Simulation summary

DFT (r2SCAN) gives Fe4MgSc in F-43m, #216 a R at λ = 450 nm of 50 %, a R at λ = 550 nm of 52 %, a R at λ = 633 nm of 56 % and a R at λ = 650 nm of 59 %.

DFT (r2SCAN) gives Al9Co2La in P6/mmm, #191 a R at λ = 450 nm of 51 %, a R at λ = 550 nm of 60 %, a R at λ = 633 nm of 62 % and a R at λ = 650 nm of 62 %.

DFT (r2SCAN) gives PdZn2In in P63/mmc a R at λ = 450 nm of 68 %, a R at λ = 550 nm of 67 %, a R at λ = 633 nm of 60 % and a R at λ = 650 nm of 59 %.

DFT (r2SCAN) gives GaIn4Mg4 in I4/mmm, #139 a R at λ = 450 nm of 89 %, a R at λ = 550 nm of 88 %, a R at λ = 633 nm of 88 % and a R at λ = 650 nm of 88 %.

DFT (r2SCAN) gives Al8Fe4U in I4/mmm, #139 a R at λ = 450 nm of 50 %, a R at λ = 550 nm of 53 %, a R at λ = 633 nm of 57 % and a R at λ = 650 nm of 57 %.

DFT (r2SCAN) gives MgSr2Zn3 in Fmmm, #69 a R at λ = 450 nm of 56 %, a R at λ = 550 nm of 66 %, a R at λ = 633 nm of 68 % and a R at λ = 650 nm of 67 %.

DFT (r2SCAN) gives Sc4CoIn3 in P4/mmm a R at λ = 450 nm of 51 %, a R at λ = 550 nm of 49 %, a R at λ = 633 nm of 47 % and a R at λ = 650 nm of 48 %.

DFT (r2SCAN) gives HfTa2Ga in Cmcm a R at λ = 450 nm of 45 %, a R at λ = 550 nm of 52 %, a R at λ = 633 nm of 57 % and a R at λ = 650 nm of 58 %.

DFT (r2SCAN) gives AuCuMgRh in F-43m, #216 a R at λ = 450 nm of 51 %, a R at λ = 550 nm of 54 %, a R at λ = 633 nm of 60 % and a R at λ = 650 nm of 61 %.

DFT (r2SCAN) gives AlIn5Rh6 in Cmmm, #65 a R at λ = 450 nm of 42 %, a R at λ = 550 nm of 49 %, a R at λ = 633 nm of 50 % and a R at λ = 650 nm of 49 %.

DFT (r2SCAN) predicts that V6CP2 in C2/m has a R at λ = 450 nm of 54 %, a R at λ = 550 nm of 56 %, a R at λ = 633 nm of 58 % and a R at λ = 650 nm of 58 %.

DFT (r2SCAN) gives C2NaO6Rb2 in R-3m, #166 a R at λ = 450 nm of 3 %, a R at λ = 550 nm of 1 %, a R at λ = 633 nm of 13 % and a R at λ = 650 nm of 12 %.

DFT (r2SCAN) gives PdZn3Zr2 in Fmmm, #69 a R at λ = 450 nm of 57 %, a R at λ = 550 nm of 62 %, a R at λ = 633 nm of 65 % and a R at λ = 650 nm of 65 %.

DFT (r2SCAN) predicts that CoPd6Cu in P4/mmm has a R at λ = 450 nm of 64 %, a R at λ = 550 nm of 69 %, a R at λ = 633 nm of 71 % and a R at λ = 650 nm of 71 %.

DFT (r2SCAN) gives MnIr2Pt in P4/mmm a R at λ = 450 nm of 66 %, a R at λ = 550 nm of 65 %, a R at λ = 633 nm of 67 % and a R at λ = 650 nm of 68 %.

r2SCAN+rVV10 predicts that Bi2Cs3Pb in Ibam, #72 has a R at λ = 450 nm of 39 %, a R at λ = 550 nm of 36 %, a R at λ = 633 nm of 34 % and a R at λ = 650 nm of 33 %.

DFT (r2SCAN) gives AlRu2Sc8 in Imm2, #44 a R at λ = 450 nm of 51 %, a R at λ = 550 nm of 52 %, a R at λ = 633 nm of 52 % and a R at λ = 650 nm of 52 %.

r2SCAN+rVV10 gives Ba6O2Sb3 in I4/mmm, #139 a R at λ = 450 nm of 26 %, a R at λ = 550 nm of 25 %, a R at λ = 633 nm of 22 % and a R at λ = 650 nm of 21 %.

DFT (r2SCAN) gives Y2AuGe in P21/m a R at λ = 450 nm of 43 %, a R at λ = 550 nm of 49 %, a R at λ = 633 nm of 48 % and a R at λ = 650 nm of 48 %.

DFT (r2SCAN) gives Nb4VW5 in P4/mmm, #123 a R at λ = 450 nm of 55 %, a R at λ = 550 nm of 56 %, a R at λ = 633 nm of 58 % and a R at λ = 650 nm of 60 %.

DFT (r2SCAN) gives Sc2Bi in I4/mmm a R at λ = 450 nm of 41 %, a R at λ = 550 nm of 36 %, a R at λ = 633 nm of 34 % and a R at λ = 650 nm of 34 %.

DFT (r2SCAN) gives AgLa4Mg in P4/mmm, #123 a R at λ = 450 nm of 60 %, a R at λ = 550 nm of 65 %, a R at λ = 633 nm of 64 % and a R at λ = 650 nm of 64 %.

DFT (r2SCAN) gives Ti3Ni2Pd in P4/mmm a R at λ = 450 nm of 46 %, a R at λ = 550 nm of 42 %, a R at λ = 633 nm of 44 % and a R at λ = 650 nm of 46 %.

DFT (r2SCAN) gives YAg8 in I4/mmm a R at λ = 450 nm of 55 %, a R at λ = 550 nm of 75 %, a R at λ = 633 nm of 80 % and a R at λ = 650 nm of 80 %.